Calculated properties

[r2SCAN, harmonic] Li4Zn3In (P-4m2): top of the phonon spectrum by r2SCAN = 414 cm⁻¹, lowest phonon among the waves that double the cell (negative if imaginary) by r2SCAN = 54 cm⁻¹, ratio of the lowest phonon gap's upper edge to its lower (1 if there is no gap) by r2SCAN = 1.5, root-mean-square displacement of Zn along one axis at 0 K by r2SCAN = 0.0503 Å, mean frequency of Zn's vibrations by r2SCAN = 116 cm⁻¹, mean force constant of Zn by r2SCAN = 60 N/m
[r2SCAN, harmonic] FeCo4Ga (C2/m): top of the phonon spectrum by r2SCAN = 301 cm⁻¹, lowest phonon among the waves that double the cell (negative if imaginary) by r2SCAN = 89 cm⁻¹, ratio of the lowest phonon gap's upper edge to its lower (1 if there is no gap) by r2SCAN = 1, harmonic heat capacity per volume at 298 K by r2SCAN = 3.304 MJ/(m³·K)